Calculated properties

Compound & Symmetry & Functional & Remark & Result \\
\hline
SrAl₂TiO₆ & R32 & PBEsol & - & unit cell volume (hexagonal axes, Z = 3) 301.3 Å³ \\
barium zinc oxysulfide & Cmcm & r2SCAN & - & unit cell volume (Z = 4) 312.5 Å³ \\
U₃TiGe₅ & P6₃/mcm & r2SCAN & - & unit cell volume 365.4 Å³; number of atoms in the cell 18 \\
ZrAuCu4 & F-43m & PBEsol & - & unit cell volume (Z = 4) 326.2 Å³ \\
NbMoInC & P-3m1 & SevenNet-l3i5 (machine-learned potential) & - & unit cell volume 124.9 Å³; number of atoms in the cell 8; volume per atom 15.61 Å³ \\
SrMnP₂ & P2₁/m & r2SCAN & - & unit cell volume 345.3 Å³; number of formula units Z 4 \\
MgGeO₂ & C2/m & LDA & doubtful: it relaxed to a cell whose proportions differ from the given one's by over 8% & unit cell volume (16 atoms) 232.2 Å³ \\
KAu₃S₂ & R-3m & HSEsol & - & unit cell volume (hexagonal axes, Z = 6) 1026 Å³ \\
nickel digermanide & Cmce & r2SCAN & - & unit cell volume 354.0 Å³; number of formula units Z 8 \\
DyY & P-6m2 & PET-OMat-S (machine-learned potential) & - & unit cell volume (2 atoms) 64.79 Å³ \\
rock-salt magnesium oxide & - & rigid-ion Morse (force field) & - & unit cell volume 76.24 Å³; number of atoms in the cell 8 \\
ZnCd₃Te₄ & P-43m & r2SCAN+rVV10 & - & unit cell volume 263.8 Å³; number of formula units Z 1; volume per atom 32.97 Å³ \\